Q: What does r2SCAN give for C2 Si1 Ti4 Zn1 in P-6m2?
A: The mean atomic volume is 13 Å³ per atom.

Task: estimate the r2SCAN with HSE06 band edges result for fluorine on the oxygen site in barium magnesium carbonate (BaMg(CO₃)₂) in R-3.
Answer: ε(+/0) − E_v 3.21 eV, E_c − ε(+/0) 3.04 eV, ε(0/-) − E_v 3.42 eV and E_c − ε(0/-) 2.83 eV

Q: What does r2SCAN give for Hg6 S6 Ti1 V2 in R-3 (remark: the magnetic order is undecided)?
A: The highest magnetic moment on any atom is 1.20 μ_B, the saturation magnetization is 0.00 T, the magnitude of the spin polarization at the Fermi level is 0.00 % and the ferromagnetic stabilization energy relative to the lowest competing magnetic order is -0.6 meV per magnetic atom.

Task: estimate the r2SCAN result for Mg3 Pd2 Sr1 in P6/mmm.
Answer: average Bader volume of Sr 21.8 Å^3, average Bader volume of Mg 9.7 Å^3 and average Bader volume of Pd 40.5 Å^3

Task: estimate the r2SCAN result for Al5 Cu6 Zn1 in Immm.
Answer: elastic tensor component C11 244 GPa, elastic tensor component C12 133 GPa, elastic tensor component C13 34.9 GPa, elastic tensor component C22 138 GPa, elastic tensor component C23 129 GPa and elastic tensor component C33 249 GPa

Task: estimate the r2SCAN with spin–orbit coupling result for p-type conduction in I2 Pd1 Te1 in P-1 (remark: The undoped crystal's own electrons and holes change the coefficient by 10 μV/K or more up to 10¹⁸ per cm³ at 300 K, up to 10²⁰ at 600 K and up to 10²⁰ at 900 K, and the second set's often at heavier doping and lower temperature too. Those values, of which some even have their sign reversed, hang on the gap, and on giving electrons and holes the same relaxation time. r2SCAN usually makes a gap too narrow. HSE06 gives these bands a gap of 0.49 eV).
Answer: maximum power factor per unit relaxation time (PF/τ) for Seebeck magnitudes ≥ 100 μV/K at 300 K 5.6 ×10¹⁰ W/(m K² s)

Task: estimate the r2SCAN result for Ga1 Nb1 Ti1 in P6₃/mmc.
Answer: elastic tensor component C11 280 GPa, elastic tensor component C12 109 GPa, elastic tensor component C13 72.0 GPa, elastic tensor component C33 320 GPa and elastic tensor component C44 74.4 GPa

Task: estimate the r2SCAN+rVV10 with HSE06 band edges result for the lead self-interstitial in rock-salt lead monotelluride in Fm-3m (defect formation energy minimized over growth conditions) (remark: further charges may be stable).
Answer: defect formation energy of the +4 charge state for E_F at the valence band edge 0.73 eV, defect formation energy of the +3 charge state for E_F at the valence band edge 0.67 eV, defect formation energy of the +2 charge state for E_F at the valence band edge 0.55 eV, defect formation energy of the +1 charge state for E_F at the valence band edge 1.65 eV and defect formation energy of the 0 charge state for E_F at the valence band edge 2.53 eV

Q: What does r2SCAN give for a (10-12)-oriented surface of Ca1 Sn1 Zn1 in P6₃/mmc?
A: The surface energy σ is 0.7 J m⁻².

Q: What does r2SCAN with HSE06 band edges give for RhO₂/diamond(110) (remark: this method failed its lab check)?
A: The Schottky barrier height for electrons is 3.60 eV and the Schottky barrier height for holes is 1.69 eV.

Q: What does r2SCAN+U give for Nb1 Ni1 O6 Pt1 in P4₂nm?
A: The n(O 2p) per atom summed over filled states is 4.9 and the occupied O 2p band centre relative to E_F is -3.43 eV.

Task: estimate the r2SCAN result for Al1 Ga3 N6 Sc2 in Cmmm.
Answer: heat of formation -1.0 eV per atom

Q: What does r2SCAN give for RbYS4 in P4/nbm?
A: The n(Rb 4p) per atom summed over filled states is 6.0, the occupied Rb 4p band center relative to the valence band maximum is -11.47 eV, the n(Y 4d) per atom summed over filled states is 1.8, the n(S 3p) per atom summed over filled states is 4.5 and the occupied S 3p band center relative to the valence band maximum is -3.45 eV.

Q: What does r2SCAN+rVV10 give for amorphous C₅₉Si₂₃N₁₈ (ρ = 2.581 g/cm³) (remark: a learned potential made the glass)?
A: The harmonic c_V at 500 K is 1.09 J/g·K and the harmonic c_V at 600 K is 1.20 J/g·K.

Task: estimate the r2SCAN result for C3 Nb4 S1 in P6₃/mmc.
Answer: ratio of absorption cross-section to particle volume for a small sphere suspended in water at wavelengths of 400 to 700 nm 16 μm²/μm³ and ratio of absorption cross-section to particle volume for a small sphere suspended in water at wavelengths of 700 to 1350 nm 3.5 μm²/μm³

Q: What does LDA give for K2OsO2Br3Cl in Fmm2?
A: The mean atomic volume is 23 Å³ per atom.

Q: What does r2SCAN give for a (100)-oriented surface of C2 La2 N4 O1 in C2/c (outermost layer N, subsurface C)?
A: The surface energy σ is 0.5 J m⁻².

Task: estimate the r2SCAN+rVV10 result for Bi3 In1 Se6 in P2₁/m.
Answer: mean atomic volume 28 Å³ per atom

Q: What does HSE06 give for LiNiPdF6 in P42nm?
A: The calculated band-gap energy is 2.6 eV.

Q: What does r2SCAN give for As1 Mg1 Pd1 Pt4 in P4/mmm?
A: The DOS at E_F is 0.31 per eV per atom.

Task: estimate the HSE12s result for a (100)-oriented surface of Mn1 P1 Pd1 in P4/nmm (5.4 Å thick layer) (remark: doubtful: it includes the strain energy of another functional's geometry).
Answer: surface energy σ 0.0 J m⁻²

Task: estimate the r2SCAN+rVV10 result for Al1 As1 Ga1 Sb1 in R3m.
Answer: heat of formation -0.3 eV per atom

Q: What does HSE06 with spin–orbit coupling give for electrons in the conduction band of Ag2 Ge1 S4 Sn1 in Pmn2₁?
A: The S (600 K, doping 1e+18 cm⁻³) is -669 uV/K, the S (600 K, doping 1e+19 cm⁻³) is -472 uV/K, the S (600 K, doping 1e+20 cm⁻³) is -285 uV/K and the S (600 K, doping 1e+21 cm⁻³) is -133 uV/K.

Task: estimate the HSE06 result for Y6MnS8 in Fm-3m.
Answer: calculated band-gap energy 0.0 eV

Task: estimate the r2SCAN result for Li2PdTeO6 in Pnn2.
Answer: average Bader volume of Li 2.9 Å^3, average Bader volume of Pd 10.9 Å^3, average Bader volume of Te 8.8 Å^3 and average Bader volume of O 13.0 Å^3

Q: What does r2SCAN give for Sc2Cr4Ge5 in Ibam?
A: The magnetic moment per atom is 0.0 μB per atom.

Q: What does r2SCAN+rVV10 with HSE06 band edges give for a vacant sulfur site in Rb1 S2 Y1 in R-3m (remark: further charges may be stable)?
A: The ZPL (h⁺ capture at q = +1) is 1.75 eV and the average vibrational quantum for hole capture by a center of charge +1 is 24 meV.

Q: What does r2SCAN-L give for a neutral vacant aluminum site (site 1 of 4) in ordered Sr₀.₇₅Ca₀.₂₅Al₂ in Cm (36-atom supercell, elemental reference states) (remark: doubtful: it includes the strain energy of another functional's geometry)?
A: The E_f is 1.3 eV.

Q: What does r2SCAN give for Ga1 Pd6 Sb2 in P-62m?
A: The CIE L* is 82, the redness (a*) is -3, the b* value is 7 and the C* (CIELAB color) is 7.

Q: What does r2SCAN+U shifted to the HSE06 gap give for KMo5O13 in P21?
A: The calculated offset of the absorption onset above the band gap is 0.21 eV, the direct absorption onset at α = 10 μm⁻¹ is 1.27 eV, the coefficient of direct absorption for 589 nm light is 18 per μm and the ideal solar conversion efficiency of a 0.5 micron thick PV cell without phonon-assisted absorption is 15.2 %.

Task: estimate the r2SCAN result for Br2 H4 Ni1 O2 in C2/m.
Answer: largest on-site spin moment 1.621 μ_B

Q: What does r2SCAN give for a randomly substituted solid solution of GaAlO₃ in R-3c?
A: The heat of formation is -2.7 eV per atom.